{"compound": "Ba₅Sr₂Au₂", "space_group": "P3̄m1, No. 164", "method": "r2SCAN meta-GGA", "minimum Ba–Au interatomic distance [Å]": 3.25, "minimum Ba–Sr interatomic distance [Å]": 4.45}
{"compound": "BaCaPdAl", "space_group": "R3m, No. 160", "method": "r2SCAN+rVV10", "main component Vzz of the EFG tensor at Al [×10²¹ V/m²]": 1.97, "Al quadrupolar asymmetry parameter ηQ": 0.00, "size of the Al NMR quadrupolar coupling CQ [MHz]": 7.00, "max. NQR freq. (Al) [MHz]": 2.10}
{"compound": "Ba3Zn4Ga2", "space_group": "C2/m", "method": "r2SCAN meta-GGA", "main component Vzz of the EFG tensor at Ga [×10²¹ V/m²]": 0.44, "Ga quadrupolar asymmetry parameter ηQ": 0.25, "size of the Ga NMR quadrupolar coupling CQ [MHz]": 1.82, "max. NQR freq. (Ga) [MHz]": 0.918}
{"compound": "CaCu4In", "space_group": "F-43m", "method": "r2SCAN meta-GGA", "volume [Å³ per atom]": 15.5}
{"compound": "Ga₄AlN₃P₂", "space_group": "C2, No. 5", "system": "(100) slab, 7.7 Å film", "method": "DFT (PBEsol)", "remark": "doubtful: the cells may differ in a second way, such as a distortion that only some of them made, so their differences needn't come from the stated change", "E_vac − E_CBM [eV]": 4.76}
{"compound": "BiRe₂O₆", "space_group": "C2/c, No. 15", "method": "r2SCAN meta-GGA", "elastic tensor component C11 [GPa]": 293, "elastic tensor component C12 [GPa]": 91.1, "elastic tensor component C13 [GPa]": 57.5, "elastic tensor component C22 [GPa]": 261, "elastic tensor component C23 [GPa]": 179, "elastic tensor component C33 [GPa]": 326}
{"compound": "NaEu(CO3)2", "space_group": "Pmc21", "method": "r2SCAN shifted to the HSE06 gap", "calculated excess of the optical onset over the energy gap [eV]": 0.08, "direct absorption onset at α = 10 μm⁻¹ [eV]": 2.27, "direct optical absorption coefficient α at λ = 589 nm [per μm]": 0.00, "limiting efficiency of a 0.5-micrometre-thick solar cell based on the direct absorption spectrum [%]": 16.5}
{"compound": "chalcostibite CuSbS2", "space_group": "Pnma", "system": "Te on Sb's site", "method": "r2SCAN+rVV10 with HSE06 band edges", "remark": "further charges may be stable", "(1−/1+) level relative to the valence band maximum [eV]": 0.92, "(1−/1+) level's depth below the conduction band minimum [eV]": 0.69}
{"compound": "Sn₂SeS₃", "space_group": "Pm, No. 6", "system": "holes", "method": "r2SCAN + SOC", "remark": "The undoped crystal's own electrons and holes change the coefficient by 10 μV/K or more up to 10¹⁸ per cm³ at 900 K, and the second set's often at heavier doping and lower temperature too. Those values hang on the gap, and on giving electrons and holes the same relaxation time. r2SCAN usually makes a gap too narrow. HSE06 gives these bands a gap of 1.75 eV", "maximum S²σ/τ at 300 K [×10¹⁰ W/(m K² s)]": 9.9, "maximum S²σ/τ at 600 K [×10¹⁰ W/(m K² s)]": 26, "maximum S²σ/τ at 900 K [×10¹⁰ W/(m K² s)]": 46}
{"compound": "MoCo2Zn", "space_group": "P4/mmm", "method": "r2SCAN meta-GGA", "mean imaginary part of the interband dielectric function from 800 to 2500 nm": 33}
{"compound": "monoclinic InSe", "space_group": "C2/m", "system": "Cl on Se's site, in the growth that favours it most", "method": "r2SCAN+rVV10 with HSE06 band edges", "formation energy (charge +1, Fermi level at VBM) [eV]": -0.49, "formation energy (charge 0, Fermi level at VBM) [eV]": 1.07}
{"compound": "Fr₂SrV₄O₁₂", "space_group": "P4/mmm, No. 123", "system": "at 300 K", "method": "r2SCAN+U", "median group speed of heat-conducting phonon modes [km s⁻¹]": 1.9}
{"compound": "wurtzite ZnO", "space_group": "P6₃mc, No. 186", "method": "r2SCAN + SOC", "remark": "The undoped crystal's own electrons and holes change the coefficient by 10 μV/K or more up to 10¹⁸ per cm³ at 900 K, and the second set's often at heavier doping and lower temperature too. Those values hang on the gap, and on giving electrons and holes the same relaxation time. r2SCAN usually makes a gap too narrow. HSE06 gives these bands a gap of 2.52 eV", "intrinsic Seebeck coefficient at 900 K [μV/K]": -544}
{"compound": "1T-NbSe₂", "system": "+3.6% shear strain between [11-20] and [0001]", "method": "HSE06+D3(BJ)", "lowest ω_opt(Γ) (< 0 if imaginary) [cm^-1]": 158.4}
{"compound": "Ba₃SrAsSe₂I", "space_group": "Pm, No. 6", "method": "HSE06 hybrid DFT", "volume [Å³ per atom]": 37.4}
{"compound": "YAc2MoO6", "space_group": "P21/c", "method": "r2SCAN+U", "size of the Mo NMR quadrupolar coupling CQ [MHz]": 0.313, "max. NQR freq. (Mo) [MHz]": 0.086}